orthorhombic Zr2AlAs (Amm2); r2SCAN meta-GGA (remark: metallic, and in good metals electrons carry most of the heat); bulk modulus divided by modulus of rigidity 1.71; compressional wave velocity 6.02 km/s; speed of sound (transverse waves) 3.45 km/s; mean sound velocity vm 3.83 km/s; TD 429 K; glass limit of κ_lat 1.0 W m-1 K-1
monoclinic PbGe(PO4)2 (C2/c); r2SCAN meta-GGA; bulk modulus divided by modulus of rigidity 1.60; compressional wave velocity 5.31 km/s; speed of sound (transverse waves) 3.10 km/s; mean sound velocity vm 3.44 km/s; TD 440 K; glass limit of κ_lat 1.2 W m-1 K-1
Ba4Ge2Te5Se3 (P1); r²SCAN+rVV10; bulk modulus divided by modulus of rigidity 2.11; compressional wave velocity 2.96 km/s; speed of sound (transverse waves) 1.60 km/s; mean sound velocity vm 1.78 km/s; TD 163 K; glass limit of κ_lat 0.32 W m-1 K-1
cubic YAlF6 (Fm-3m); r2SCAN meta-GGA; bulk modulus divided by modulus of rigidity 2.29; compressional wave velocity 7.23 km/s; speed of sound (transverse waves) 3.80 km/s; mean sound velocity vm 4.25 km/s; TD 505 K; glass limit of κ_lat 1.3 W m-1 K-1
ScRh3C (Pm-3m); r2SCAN meta-GGA (remark: metallic, and in good metals electrons carry most of the heat); bulk modulus divided by modulus of rigidity 2.46; compressional wave velocity 6.31 km/s; speed of sound (transverse waves) 3.24 km/s; mean sound velocity vm 3.63 km/s; TD 454 K; glass limit of κ_lat 1.3 W m-1 K-1
orthorhombic Dy2TiO5; r2SCAN meta-GGA; bulk modulus divided by modulus of rigidity 2.08; compressional wave velocity 5.95 km/s; speed of sound (transverse waves) 3.22 km/s; mean sound velocity vm 3.59 km/s; TD 451 K; glass limit of κ_lat 1.2 W m-1 K-1
tetragonal ScGaGe2 (P4/mmm); r2SCAN meta-GGA (remark: metallic, and in good metals electrons carry most of the heat); bulk modulus divided by modulus of rigidity 2.78; compressional wave velocity 4.55 km/s; speed of sound (transverse waves) 2.24 km/s; mean sound velocity vm 2.52 km/s; TD 288 K; glass limit of κ_lat 0.74 W m-1 K-1
monoclinic Ba2Zn3Si4 (C2/m); r2SCAN meta-GGA (remark: metallic, and in good metals electrons carry most of the heat); bulk modulus divided by modulus of rigidity 1.51; compressional wave velocity 4.81 km/s; speed of sound (transverse waves) 2.85 km/s; mean sound velocity vm 3.16 km/s; TD 338 K; glass limit of κ_lat 0.76 W m-1 K-1
monoclinic La2C2S (C2/c); r2SCAN meta-GGA (remark: metallic, and in good metals electrons carry most of the heat); bulk modulus divided by modulus of rigidity 1.93; compressional wave velocity 5.06 km/s; speed of sound (transverse waves) 2.80 km/s; mean sound velocity vm 3.12 km/s; TD 338 K; glass limit of κ_lat 0.78 W m-1 K-1
rhombohedral VBSe3 (R-3); r²SCAN+rVV10 (remark: metallic, and in good metals electrons carry most of the heat); bulk modulus divided by modulus of rigidity 1.87; compressional wave velocity 3.94 km/s; speed of sound (transverse waves) 2.20 km/s; mean sound velocity vm 2.45 km/s; TD 275 K; glass limit of κ_lat 0.66 W m-1 K-1
MgZn2O3 (Cc); r2SCAN meta-GGA; bulk modulus divided by modulus of rigidity 3.21; compressional wave velocity 6.47 km/s; speed of sound (transverse waves) 3.04 km/s; mean sound velocity vm 3.42 km/s; TD 447 K; glass limit of κ_lat 1.3 W m-1 K-1
LiCoAs (P4/nmm); r2SCAN meta-GGA (remark: metallic, and in good metals electrons carry most of the heat); bulk modulus divided by modulus of rigidity 1.58; compressional wave velocity 4.56 km/s; speed of sound (transverse waves) 2.67 km/s; mean sound velocity vm 2.96 km/s; TD 363 K; glass limit of κ_lat 0.93 W m-1 K-1